First-principles data

| formula | symmetry | theory | result |
|---|---|---|---|
| InGa2P2As | Imm2 | PET-MAD-S 1.6 (machine-learned potential) | cell volume (Z = 2) 273.0 Å³; volume per atom 22.75 Å³ |
| calcium silver telluride (CaAg2Te2) | P-3m1 | LDA | cell volume 126.0 Å³; number of atoms in the cell 5 |
| Mo2 S1 Te3 | P63/mmc | r2SCAN+rVV10 | cell volume 576.5 Å³; number of formula units Z 4 |
| CuSn2Sb3 | I-4m2 | r2SCAN+rVV10 | cell volume 378.6 Å³; number of formula units Z 2; volume per atom 31.55 Å³ |
| intermetallic YRh2Pt5Al4 | I4/mmm | r²SCAN | cell volume 358.8 Å³; number of formula units Z 2 |
| Sc6Ru3Au2 | Immm | r2SCAN+SOC | cell volume 405.3 Å³; number of atoms in the cell 22 |
| Ba1 O6 Sr1 Ti1 Zr1 | Pmmm | PBE | cell volume 137.2 Å³; number of atoms in the cell 10; volume per atom 13.72 Å³ |
| intermetallic Mg5Ag9 | P4/mmm | r²SCAN | cell volume 248.1 Å³; number of atoms in the cell 14 |
| SiGe | Imm2 | r²SCAN | cell volume (16 atoms) 341.4 Å³ |
| lithium niobite (LiNbO2) | P3m1 | SevenNet-l3i5 (machine-learned potential) | cell volume 168.8 Å³; number of formula units Z 4; volume per atom 10.55 Å³ |
| calcium copper phosphide (CaCuP) | P63/mmc | SevenNet-l3i5 (machine-learned potential) | cell volume 111.5 Å³; number of formula units Z 2; volume per atom 18.59 Å³ |
| Cl2 H1 Na1 Zn1 | Pmmm | LDA | cell volume 80.60 Å³; number of atoms in the cell 5 |
| ruthenium rhodium indium antimonide (RuRhInSb4) | P21/c | r²SCAN | cell volume (28 atoms) 662.8 Å³ |
| Na1 Rb1 S4 Sb2 | C2 | PBEsol | cell volume 449.0 Å³; number of atoms in the cell 16 |
| C1 N1 Ta4 | P31m | SevenNet-0 (machine-learned potential) | cell volume (18 atoms) 249.2 Å³; volume per atom 13.84 Å³ |
| Ge1 Li5 P3 | C2/c | r²SCAN | cell volume 595.8 Å³; number of formula units Z 4 |
| ZrTaSi | I4/mmm | LDA | cell volume (12 atoms) 207.8 Å³ |
| Hf2Pb2B | R-3m | r²SCAN | cell volume (hexagonal axes, Z = 3) 320.9 Å³ |
| Au3VSSe3 | R3m | PET-OMAD-S+D3(BJ) (machine-learned potential) | cell volume (hexagonal axes, Z = 3) 586.7 Å³; volume per atom 24.45 Å³ |
| As1 Cl4 P3 Te4 | P3m1 | HSE06+D3 | cell volume 327.1 Å³; number of atoms in the cell 12; volume per atom 27.26 Å³ |
| manganese vanadium oxide (Mn2VO4) | Pna21 | r2SCAN+U | cell volume 339.4 Å³; number of formula units Z 4; volume per atom 12.12 Å³ |
| intermetallic NbPtCu2Ni2 | Imm2 | PBEsol | cell volume (12 atoms) 147.9 Å³ |
| HgCdSe2 | I-42d | r2SCAN+rVV10 | cell volume (16 atoms) 459.0 Å³ |
| titanium molybdenum nitride (TiMoN2) | P-3m1 | PBEsol+SOC | cell volume 38.45 Å³; number of atoms in the cell 4 |